First-principles data

Calculations on Al2MnTi3 in Cmmm with r2SCAN with spin–orbit coupling yield a total spin magnetisation (μ₀M_spin) of 0.13 T.

With DFT (r2SCAN), we obtain for delta-TaON (at 300 K) a phonon frequency below which 50% of the heat is carried for a grain size of 100 nm of 115 cm⁻¹ and a phonon frequency below which 90% of the heat is carried for a grain size of 100 nm of 261 cm⁻¹.

Calculations on SnCrRb2F6 in C2/m with r2SCAN+U yield an E above hull of 160 meV atom⁻¹, a D_calc of 4.29 g/cc and a ΔHf (incl. SOC) of -2.703 eV per atom.

With DFT (r2SCAN), we obtain for YBa5O6 in C2/m a calculated band gap Eg of 0.00 eV.